DFT results

Compound; Space group; Functional; Unit-cell volume [Å³]; Number of formula units Z
MnFe2Co; C2/m; MEAM (force field); 186.9; 4